compound  space group  case  theory  result
CoAg intermetallic  R3̄m, no. 166  spins ferromagnetic  HSE06  spin polarization around the Fermi energy -54.68 %
Y₂FeAu intermetallic  P4/mmm, no. 123  -  HSE06  spin polarization around the Fermi energy 21.97 %
vanadium aluminum germanide V₈AlGe₂  C2/m, no. 12  (001) facet, 11.2 Å film  PBEsol  spin polarization around the Fermi energy -0.08 %; largest atomic spin magnetic moment 1.401 Bohr magnetons
Mn2RhAuSb2  P-4m2  -  PBEsol  spin polarization around the Fermi energy 59.04 %; largest atomic spin magnetic moment 3.810 Bohr magnetons; magnetocrystalline anisotropy K per atom (K > 0 for an easy axis) -0.026 meV atom⁻¹; magnetocrystalline anisotropy constant K (K > 0 for an easy axis) -0.216 MJ/m³; orbital magnetic moment μ_L of the most magnetic species 0.029 Bohr magnetons